compound, symmetry, method, result, expt.
B4HfTa2Ti, Pmm2, DFT-r2SCAN, energy above the convex hull 27 meV atom⁻¹; cohesive energy (E_coh) 7.32 eV atom⁻¹; total DOS at the Fermi energy 0.41 per eV per atom; band value of the electronic specific heat coefficient 7.84 mJ/(mol K²); D_calc 11.44 g/cm³; SOC-corrected formation energy -0.857 eV atom⁻¹, -
CeISi, P-3m1, r2SCAN+rVV10, energy above the convex hull 0.0 meV atom⁻¹; cohesive energy (E_coh) 4.73 eV atom⁻¹; total DOS at the Fermi energy 0.39 per eV per atom; band value of the electronic specific heat coefficient 2.73 mJ/(mol K²); D_calc 5.57 g/cm³; SOC-corrected formation energy -1.187 eV atom⁻¹, -
AuPdSnY, F-43m, DFT-r2SCAN, energy above the convex hull 83 meV atom⁻¹; cohesive energy (E_coh) 4.50 eV atom⁻¹; total DOS at the Fermi energy 0.34 per eV per atom; band value of the electronic specific heat coefficient 3.20 mJ/(mol K²); D_calc 10.48 g/cm³; SOC-corrected formation energy -0.778 eV atom⁻¹, -
AlNi2Ti5Zr2, P4/mbm, DFT-r2SCAN, energy above the convex hull 72 meV atom⁻¹; cohesive energy (E_coh) 5.00 eV atom⁻¹; total DOS at the Fermi energy 0.88 per eV per atom; band value of the electronic specific heat coefficient 20.8 mJ/(mol K²); D_calc 5.49 g/cm³, -
NiP2Zr2, P63/mmc, PBEsol+DMFT, Sommerfeld coefficient γ 1.595 mJ/(mol K²), -
YVO4, P4/nbm, DFT-r2SCAN, lowest q = 0 optical phonon frequency ν_opt (minus sign if imaginary) 144.7 1/cm; mean coefficient of linear thermal expansion at T = 300 K 6.904 10⁻⁶/K; mean Gruneisen parameter ⟨γ⟩ (300 K) 1.195; CP(T = 300 K) 111.36 J/(mol K); entropy (298.15 K) 106.20 J/(mol K), "YVO4 (I41/amd): linear thermal expansion coefficient 7.3 10⁻⁶/K, heat capacity 104 J/(mol K) (single crystal, 300 K)"
Ba3La4O9, R3, DFT-r2SCAN, vibrational entropy at 50 K 67 J/(mol K); vibrational entropy at 100 K 179 J/(mol K); vibrational entropy at 200 K 368 J/(mol K); vibrational entropy at 298 K 504 J/(mol K); vibrational entropy at 600 K 766 J/(mol K); vibrational entropy at 1000 K 966 J/(mol K), -
Ag3Sn with Au substituted for 4 of the 18 Ag atoms and Sb for 1 of the 6 Sn atoms, -, DFT-r2SCAN, volume change on formation from the elements -5.58 %; energy of formation ΔEf -0.0288 eV/atom; ΔE vs. competing phases 0.040 eV/atom, -